1. KCu2SiSe4 in I-42m: r²SCAN+rVV10 cell volume 358.9 Å³, number of formula units Z 2
2. Cs2TiSe2S in P-1: r²SCAN+rVV10 cell volume (12 atoms) 444.7 Å³
3. BeCl2 in P-3m1: PBE+D3(BJ) cell volume 52.06 Å³, number of formula units Z 1, volume per atom 17.35 Å³
4. HgGa4Sb4Te in R3m: r2SCAN meta-GGA cell volume (hexagonal axes, 30 atoms) 900.3 Å³, volume per atom 30.01 Å³
5. Rb3TaO8 in I-42m: GGA-PBEsol cell volume 395.3 Å³, number of atoms in the cell 24
6. Pt3Cu3Al2 in Pmmm: r2SCAN meta-GGA cell volume (8 atoms) 107.3 Å³
7. Na3AgAu2F6 in C2/m: GGA-PBEsol cell volume 357.9 Å³, number of atoms in the cell 24, volume per atom 14.91 Å³
8. Zn5I2O12 in R3: r2SCAN meta-GGA cell volume (hexagonal axes, 57 atoms) 620.7 Å³
9. Rb2CdGeTe4 in I-42m: HSE06 hybrid DFT cell volume 588.6 Å³, number of formula units Z 2
10. BaHfBi2 in R-3m: GGA-PBEsol cell volume (hexagonal axes) 393.9 Å³, number of formula units Z 3, volume per atom 32.82 Å³
11. NbRu in Cmmm: PBE+SOC cell volume (4 atoms) 64.40 Å³, volume per atom 16.10 Å³
12. Sr4SiGeF16 in C2/m: HSE06 hybrid DFT cell volume 647.2 Å³, number of formula units Z 2, volume per atom 14.71 Å³
13. Os2B3 in Cmcm: r2SCAN meta-GGA cell volume (Z = 4) 188.0 Å³
14. BiNiO3 in R3m: CHGNet 0.3.0 (machine-learned potential) cell volume (hexagonal axes) 183.8 Å³, number of atoms in the cell 15
15. Sr2ZnCd3Pb2Si2 in C2: r2SCAN meta-GGA cell volume 510.1 Å³, number of formula units Z 2
16. HfZr2TiCu2 in P4mm: r2SCAN meta-GGA cell volume 108.2 Å³, number of formula units Z 1, volume per atom 18.04 Å³